Calculated properties

I2 O8 Rb1 V1 (P-1, No. 2), free holes
functional: r2SCAN + spin-orbit coupling
remark: The holes are so heavy that they may hop rather than move in bands, which the calculation assumes
S (900 K, doping 1e+18 cm⁻³): 808 μV/K
S (900 K, doping 1e+19 cm⁻³): 610 μV/K
S (900 K, doping 1e+20 cm⁻³): 412 μV/K
S (900 K, doping 1e+21 cm⁻³): 217 μV/K

Br7 S1 Ta3 (Cm, No. 8), fluorine substituting for bromine, site 4b, x/a = 0.18, y/b = 0.25, z/c = 0.27
functional: DD-RSH-CAM
transition level ε(1+/0) measured from the VBM: 0.40 eV
transition level ε(1+/0) measured down from the CBM: 1.63 eV

(1 0 3)-oriented In3 Mg2 Zr1 surface (P4/mmm, No. 123)
functional: r²SCAN
E<sub>surf</sub>: 0.70 J/m²

InGeSbSe4 (R3m), +6.75% shear strain between [11-20] and [0001]
functional: rVV10
remark: doubtful: the gap is so narrow that the bands may be crossed or inverted
calculated band gap: 0.03 eV

NbS2F2 (P-1)
functional: r2SCAN+rVV10
mean force-constant self-term for Nb: 450 N/m
mean force-constant self-term for S: 209 N/m
mean force-constant self-term for F: 130 N/m

W<sub>54</sub>Fe<sub>38</sub>Al<sub>8</sub> glass
functional: r²SCAN
remark: a learned potential made the glass
dens.: 14.191 g/cm3
average number of nearest neighbors per atom: 12.673
mean bond distance: 2.747 Å
energy of formation: 0.304 eV/atom

Ge2 Na6 Se7 (C2/c, No. 15)
functional: r2SCAN+rVV10
Bader partial charge averaged over Na sites: 0.86 e
Bader partial charge averaged over Ge sites: 1.05 e
Bader partial charge averaged over Se sites: -1.03 e

F1 In1 Na1 O4 P1 (C2/c, No. 15)
functional: r²SCAN
O 2p orbital occupancy per atom: 5.0
O 2p-band center vs. VBM (occupied states): -2.33 eV
F 2p orbital occupancy per atom: 5.6
F 2p-band center vs. VBM (occupied states): -3.79 eV

Ba2 Mg6 Si3 (P-62m, No. 189)
functional: r²SCAN
number of electrons per f.u. not assigned to any atom: 1.31

Al1 Ba2 Pt2 (C2/c, No. 15)
functional: r²SCAN
mean Bader atomic volume of barium: 26.7 Å³
mean Bader atomic volume of platinum: 31.3 Å³
mean Bader atomic volume of aluminum: 15.1 Å³

Au1 Ge1 Te1 (P2<sub>1</sub>/c, No. 14)
functional: r2SCAN+rVV10
ε<sub>2</sub> at 3 eV excluding the intraband (Drude) term: 19
ε<sub>2</sub> at 5 eV excluding the intraband (Drude) term: 6.4

fluorine at an interfacial interstitial position in the NiSi(001)/Si(001) contact, 0.56×10¹⁴ atoms/cm²
functional: r²SCAN
remark: another sort of site lies lower; a nearly equal site gives another shift; an idealized interface; this method failed its lab check
n-type SBH modulation by the interfacial dopant, relative to the undoped contact: 0.02 eV